AlN, Ca_{Al}–Zn_{Al} / HSE06 / total magnetisation (charge state 0): 2 Bohr magnetons / total magnetisation (charge state -1): 1 Bohr magnetons / total magnetisation (charge state -2): 0 Bohr magnetons
cubic BAs (F-43m, no. 216), As_{B} center / HSE06 / total magnetisation (charge state +2): 0 Bohr magnetons / total magnetisation (charge state +1): 1 Bohr magnetons / total magnetisation (charge state 0): 0 Bohr magnetons
GaAs, Ga_{As}–In_{Ga} / HSE06 (remark: another spin is within 0.1 eV) / total magnetisation (charge state +1): 1 Bohr magnetons / total magnetisation (charge state 0): 0 Bohr magnetons
InGaZnO4 (P2/m), Zn on Ga's site next to a vacancy of In, an ordered alloy / HSE06 (remark: the host may rearrange around Zn_Ga–v_In(-1); Zn_Ga–v_In can rearrange into a lower defect) / total magnetisation (charge state -1): 1 Bohr magnetons
c-In2O3, Mo_{In} center / HSE06 / total magnetisation (charge state +3): 0 Bohr magnetons / total magnetisation (charge state +2): 1 Bohr magnetons / total magnetisation (charge state +1): 2 Bohr magnetons
3C-SiC (F-43m), Ge on Si's site / HSE06 / total magnetisation (charge state 0): 0 Bohr magnetons
wurtzite GaN (P63mc), Ge on Ga's site next to Sc on Ga's site / HSE06 / total magnetisation (charge state +1): 0 Bohr magnetons
ordered Hf0.5Zr0.5O2 (Pc, no. 7), Sr_{Hf}–Sr_{Hf}, ordered arrangement of the alloy atoms / HSE06 (remark: the host may rearrange around Sr_Hf–Sr_Hf(+1); a lower state of Sr_Hf–Sr_Hf(+1) may be missing) / total magnetisation (charge state +1): 1 Bohr magnetons
zinc-blende CdTe (F-43m), Cl on Te's site next to Na on Cd's site / HSE06 / total magnetisation (charge state 0): 0 Bohr magnetons
h-BN (P63/mmc), C on N's site next to interstitial H / HSE06 / total magnetisation (charge state 0): 0 Bohr magnetons
2H-MoS2 (P6_3/mmc, no. 194), N_{S}–H_{i} / HSE06 / total magnetisation (charge state 0): 0 Bohr magnetons